Ba3NF3(001) slab (space group P2_1/m), F termination above Ba | r2SCAN | unoccupied surface-state depth (Ec − Ess) 0.56 eV | mean in-plane tensile surface stress 1.2 N/m
Rb2Pt3US6(011) slab (space group Fmmm), 2 S termination above RbS | r2SCAN | unoccupied surface-state depth (Ec − Ess) 0.23 eV | mean in-plane tensile surface stress 0.1 N/m
Bi(TeO3)I(210) slab (space group P2_1/c), Bi termination above BiTeO2 | r2SCAN+rVV10 | unoccupied surface-state depth (Ec − Ess) 0.14 eV | mean in-plane tensile surface stress 0.1 N/m
In2AlP3(116) slab (space group I-4m2), In2AlP3 termination above In2AlP3 | r2SCAN | unoccupied surface-state depth (Ec − Ess) 0.30 eV | mean in-plane tensile surface stress 0.5 N/m
Y2BiGaS6 (space group P21/m), (100) surface, ending in Bi over half a plane of S and S | r2SCAN+rVV10 | unoccupied surface-state depth (Ec − Ess) 1.55 eV | mean in-plane tensile surface stress -0.2 N/m